Computed values

r2SCAN+U gives CrOsF8 (C2/m) a magnetic moment of 0.00 μB per formula unit.

r2SCAN meta-GGA predicts that hafnon (HfSiO4) has a total magnetic moment per formula unit of 0.00 μB.

r2SCAN+rVV10 gives Li2ZrTeO6 (R3) a total magnetic moment per formula unit of 0.00 μB.

r2SCAN meta-GGA gives orthorhombic NbF3 (Cmmm) a magnetic moment of 0.00 μB per formula unit.

r2SCAN meta-GGA gives orthorhombic AlGe2As (Pmm2) a total magnetization of 0.00 μB per formula unit.

r2SCAN meta-GGA predicts that RbTi10O2N9 (R-3m) has a total spin moment per formula unit of 0.00 μB.

r2SCAN+rVV10 predicts that SrCaHf2O6 (Pmn21) has a magnetic moment of 0.00 μB/formula unit.

r2SCAN+rVV10 predicts that tetragonal Li3CuO3 (P42/mnm) has a total spin moment per formula unit of 0.00 μB.

HSE06 hybrid DFT predicts that orthorhombic Cd3MnS3Se (Amm2) (remark: another spin order may be lower) has a magnetic moment of 5.00 μB per formula unit.

r2SCAN+U predicts that tetragonal Rb2FeCl5 (P4/mmm) has a magnetic moment of 0.00 μB per formula unit.

r2SCAN meta-GGA predicts that hexagonal LiSrSb (P63/mmc) has a total magnetization of 0.00 μB per formula unit.

r2SCAN+U gives monoclinic AgFeGe2O6 (C2/c) a magnetic moment of 0.00 μB/formula unit.

DFT (PBEsol) gives cubic Ti2CrCo (Fm-3m) a total magnetic moment per formula unit of 0.56 μB.

DFT (PBEsol) predicts that orthorhombic MnCoP (Pnma) has a magnetic moment per formula unit of 2.88 μB.

r2SCAN+U predicts that orthorhombic FrFeMo2O8 (Pnma) (remark: the magnetic order is undecided) has a total magnetic moment of 0.00 μB per formula unit.

PBEsol+SOC predicts that W2V2SSe7 (P3m1) (remark: another spin order may be lower) has a total spin moment of 1.64 μB/formula unit.